Simulation summary

Crystal & Space group & Case & observed & Method & Remark & Result \\
\hline
HfNbNi6 & P-6m2 & - & - & DFT (r2SCAN) & - & incompressibility 216 GPa \\
BaCaNi4Si2 & P-6m2 & - & - & DFT (r2SCAN) & - & incompressibility 85 GPa \\
orthorhombic B5N3P2 & Imm2 & - & - & DFT (LDA) & - & calculated lowest direct bandgap 0.158 eV \\
beta-silver metavanadate(100) surface & Cm & outermost layer a half layer of Ag, subsurface O and O, from the bulk band edges & - & DFT (r2SCAN) & - & surface ionisation energy 6.57 eV \\
tetragonal Rb2EuF4 & I4/mmm & - & - & DFT (r2SCAN) & - & mean atomic volume 22.6 Å3/atom \\
trigonal Fe6N & P-31m & - & - & RPA@PBEsol & doubtful: it includes the strain energy of another functional's geometry & heat of formation 0.08 eV/atom \\
tetragonal BaPt4B4 & I4/m & - & - & DFT (r2SCAN) & - & Fermi-level density of states g(E_F) in the presence of SOC 0.20 per eV per atom \\
orthorhombic ScPtSi & Pnma & - & - & DFT (r2SCAN) & metallic, and in good metals electrons carry most of the heat & κ_e (Wiedemann–Franz, 300 K) 24 W m⁻¹ K⁻¹; K/μ 2.39; v_l 5.28 km/s; shear wave velocity 2.74 km/s; mean sound velocity v_m 3.06 km/s; Debye characteristic temperature 358 K; theoretical minimum κ_L 0.92 W m⁻¹ K⁻¹ \\
tetragonal silver(II) sulfate & I-4 & - & - & DFT (r2SCAN) & - & K/μ 1.36; v_l 3.75 km/s; shear wave velocity 2.28 km/s; mean sound velocity v_m 2.52 km/s; Debye characteristic temperature 315 K; theoretical minimum κ_L 0.82 W m⁻¹ K⁻¹ \\
I41md NbP(001) on F-43m GaP(100) & - & - & - & r2SCAN+rVV10 & - & shortest distance across the interface 2.37 Å \\
tetragonal Y4HfAs5 & I4/m & - & - & DFT (r2SCAN) & - & volume-normalised absorption cross-section of a small spherical particle in water over 400–700 nm 11 μm²/μm³; volume-normalised absorption cross-section of a small spherical particle in water over 700–1350 nm 6.3 μm²/μm³ \\
tetragonal iron disilicide & I4/mcm & - & FeSi2 (Cmce): formation enthalpy = -81.9 kJ/mol & DFT (PBEsol) & not the ground state & heat of formation -0.41 eV/atom \\
C16H14BN6Tl & P21 & - & - & r2SCAN+rVV10 & - & E_hull 259 meV per atom; cohesive energy 5.09 eV/atom; calculated density 2.14 g/cm³; ΔE_f with SOC 0.008 eV/atom \\
rhombohedral Mn2Pd4InSb & R-3m & - & - & DFT (r2SCAN) & - & calculated band gap 0.00 eV \\
ilmenite-type calcium stannate (0001)/calcium sulfide (100) interface & - & - & - & r2SCAN+rVV10 & - & work of separation 0.587 J m⁻²; shortest distance across the interface 2.47 Å; interface dipole barrier -1.68 eV \\
Sc4PdAu3 & Pmmm & - & - & DFT (r2SCAN) & - & L* 65; CIELAB a* 17; b* 15; metric chroma C*_ab 23 \\